Calculated properties

At the DFT (r2SCAN) level, ZrReFe in Amm2, no. 38 shows a unit cell volume of 389.5 Å³ and a number of atoms in the cell of 24.
According to DFT-PBEsol, ordered ZrGe0.5Si0.5O4 in I-4, no. 82 has a unit cell volume of 242.4 Å³ and a number of atoms in the cell of 24.
At the GFN1-xTB (tight binding) level, IrNi3Si8 in Cmmm, no. 65 shows a unit cell volume (Z = 2) of 368.6 Å³.
According to DFT-PBE, CuSiO3·H2O dioptase has a unit cell volume (hexagonal axes, Z = 18) of 1482 Å³.
According to DFT (LDA), WRh3 in P63/mmc, no. 194 has a unit cell volume of 109.4 Å³ and a number of formula units Z of 2.
According to HSE06+D3, As4S3 in Pnma has a unit cell volume (Z = 4) of 680.7 Å³.
According to r2SCAN+rVV10, K2PtPb in P63/mmc, no. 194 has a unit cell volume (Z = 2) of 230.6 Å³ and a volume per atom of 28.82 Å³.
According to HISS, SnGe in P-6m2 has a unit cell volume of 225.0 Å³ and a number of formula units Z of 4.